Calculated properties

Task: estimate the r²SCAN result for BaGeIrO6 in P312 (at 600 K).
Answer: 50% quantile of the κL-weighted phonon frequency distribution for a 100 nm grain size 64 1/cm and 90% quantile of the κL-weighted phonon frequency distribution for a 100 nm grain size 245 1/cm

Q: What does r²SCAN give for GeRuTe in P2_1/c (calculated at 600 K)?
A: The 50% quantile of the κL-weighted phonon frequency distribution for a 100 nm grain size is 87 1/cm and the 90% quantile of the κL-weighted phonon frequency distribution for a 100 nm grain size is 165 1/cm.